First-principles data

1. zinc-blende boron monophosphide: PBEsol+D3(BJ) calculated band-gap energy 1.09 eV [expt.: band gap = 2.02 eV]
2. Li2MoS4 (space group I-42m): optPBE-vdW mean atomic volume 25.1 Å³/atom
3. Mg6Ir (space group Cmcm): DFT-r2SCAN electronic density of states at the Fermi level N(E_F) 0.44 per eV per atom
4. pyrite-type tin(IV) oxide: DFT-r2SCAN second-order elastic constant C11 377 GPa, second-order elastic constant C12 156 GPa, second-order elastic constant C44 122 GPa
5. C16H16CuN2O5 (space group P-1): r2SCAN+rVV10 E above hull 183 meV per atom, crystal binding energy relative to isolated atoms 5.01 eV per atom, density 1.69 g/cm^3
6. zinc-blende aluminium arsenide (space group F-43m), Te_As–H_i complex: DFT-HSE06 (remark: Te_As–H_i(+2) is lower with its parts further apart) metastable transition level ε(+/2+) measured from the VBM 1.03 eV, metastable transition level ε(+/2+) measured down from the CBM 1.06 eV
7. NiCsO2 (space group C2/m), temperature: 300: Boltzmann equation in the hybrid HSE06 phonon ⟨Γ/ω⟩ at 300 K (HSE06, BTE) 6.05 %, κ_C/(κ_P + κ_C) at 300 K (phonon BTE, HSE06) 4.99 %
8. elpasolite K2NaScF6 (space group Fm-3m): DFT-r2SCAN bulk modulus 48 GPa